With r²SCAN+rVV10 with HSE06 band edges, we obtain for P63/mmc Er(0001) on R-3 ZnSnF6(01-12) (remark: this method failed a lab check: a barrier's change between two metals on one substrate; 4f levels left out) a p-SBH of 6.11 eV. With r²SCAN with hybrid band edges, we obtain for amorphous Sr0.7Ta0.3O1.45 on 4H-SiC (remark: a learned potential made the glass) a valence-band offset ΔEv (hole barrier) of 2.631 eV. Calculations on Ta0.7Ti0.3O2.35 on top of GaN with r²SCAN with hybrid band edges (remark: a learned potential made the glass) yield a valence-band offset ΔEv (hole barrier) of 1.066 eV. Calculations on Ge0.9Dy0.1O1.95 on top of 4H-SiC with r²SCAN with hybrid band edges (remark: a learned potential made the glass; 4f levels left out) yield a valence-band offset ΔEv (hole barrier) of 2.951 eV. Calculations on the TaN(10-11) [P-62m]/CsPbF3(100) [Pm-3m] interface with r²SCAN+rVV10 with HSE06 band edges (remark: this method failed a lab check: a barrier's change between two metals on one substrate) yield a p-SBH of 1.48 eV. With r²SCAN with HSE06 band edges, we obtain for the crystalline ReTa/ZrO2 interface (remark: a learned potential made the glass; doubtful) a p-SBH of 4.01 eV. With r²SCAN with HSE06 band edges, we obtain for the Au3Ta/HfO2 interface (remark: a learned potential made the glass; doubtful) a p-SBH of 3.484 eV. Calculations on amorphous Ge0.9Zr0.1O2 on 4H-SiC with r²SCAN with hybrid band edges (remark: a learned potential made the glass) yield a valence-band offset ΔEv (hole barrier) of 3.153 eV. With r²SCAN with HSE06 band edges, we obtain for the crystalline WZr/HfO2 interface, interfacial oxygen 7 nm⁻² (remark: a learned potential made the glass; doubtful) a p-SBH of 4.351 eV. Calculations on the LaPb3(100) [Pm-3m]/Bi4Ge3O12(100) [I-43d] interface with r²SCAN+rVV10 with HSE06 band edges (remark: this method failed a lab check: a barrier's change between two metals on one substrate) yield a p-SBH of 3.54 eV. Calculations on the CoSi(100) [P213]/BiF3(100) [Pnma] interface, lattice match 2 with r²SCAN+rVV10 with HSE06 band edges (remark: this method failed a lab check: a barrier's change between two metals on one substrate) yield a p-SBH of 4.49 eV. Calculations on the Ru3Ti/Al2O3 interface with r²SCAN with HSE06 band edges (remark: a learned potential made the glass; doubtful) yield a p-SBH of 4.13 eV. With r²SCAN with HSE06 band edges, we obtain for the Pt3Pd/HfSiO4 interface (remark: a learned potential made the glass; doubtful) a p-SBH of 3.29 eV. With r²SCAN with HSE06 band edges, we obtain for the crystalline AuPt/ZrO2 interface, interfacial oxygen 2 nm⁻² (remark: a learned potential made the glass; doubtful) a p-SBH of 2.179 eV. Calculations on Ni3Co on amorphous HfO2 with r²SCAN with HSE06 band edges (remark: a learned potential made the glass; doubtful) yield a p-SBH of 3.581 eV. With r²SCAN with HSE06 band edges, we obtain for the Ti3Nb/Al2O3 interface (remark: a learned potential made the glass; doubtful) a p-SBH of 4.615 eV.